Simulation summary

With DFT-LDA, we obtain for YFeGe (I4/mmm, no. 139) a magnetic moment per formula unit of 0.00 μB.

Calculations on CaSn(BO3)2 (R-3) with r²SCAN yield a magnetic moment per formula unit of 0.00 μB.

Calculations on RhCo (R-3m) with GGA-PBE (remark: another spin order may be lower) yield a magnetic moment per formula unit of 2.17 μB.

Calculations on CoGaSe<sub>3</sub> (R-3m, no. 166) with r²SCAN+rVV10 yield a M<sub>tot</sub> of 0.00 μB per formula unit.

With r²SCAN, we obtain for GdIrCu (Imma, no. 74) (remark: the magnetic order is undecided) a magnetic moment per formula unit of 7.15 μB.

Calculations on Cu<sub>2</sub>AlBS<sub>4</sub> (I-4, no. 82) with HSE yield a total spin moment of 0.00 μB per formula unit.

With r²SCAN, we obtain for V<sub>4</sub>CrN<sub>5</sub> (I4/m, no. 87) (remark: another spin order may be lower) a net moment of 2.77 μB/formula unit.

Calculations on Cs<sub>3</sub>CoF<sub>6</sub> (Fm-3m, no. 225) with AM05 (remark: not the ground state) yield a M<sub>tot</sub> of 4.0 μB per formula unit.

With PBE+U, we obtain for EuNi3Al9 (R32) (remark: another spin order may be lower) a total magnetic moment per formula unit of 7.14 μB.

With r²SCAN+U, we obtain for CaV3O8 (C2/m) (remark: the magnetic order is undecided) a total magnetic moment per formula unit of 1.00 μB.

Calculations on PdAu<sub>3</sub>Zn<sub>4</sub> (Im-3m, no. 229) with r²SCAN yield a net magnetic moment of 0.00 μB/formula unit.

With r²SCAN, we obtain for Mg2GeCrO5 (P4/nmm) (remark: another spin order may be lower) a net magnetic moment of 3.92 μB/formula unit.

With r²SCAN, we obtain for YZrZn4 (F-43m) a net magnetic moment of 1.88 μB/formula unit.

Calculations on Ti<sub>6</sub>AlGe (P-6m2, no. 187) with r²SCAN yield a total magnetic moment of 0.00 μB/formula unit.

Calculations on Al<sub>2</sub>Ti<sub>3</sub>O<sub>5</sub> (C2/m, no. 12) with r²SCAN+U yield a net magnetic moment of 0.00 μB/formula unit.

With PBE+U, we obtain for Pt<sub>4</sub>VNb<sub>3</sub>O<sub>13</sub> (R3m, no. 160) (remark: another spin order may be lower) a net moment of 1.1 μB/formula unit.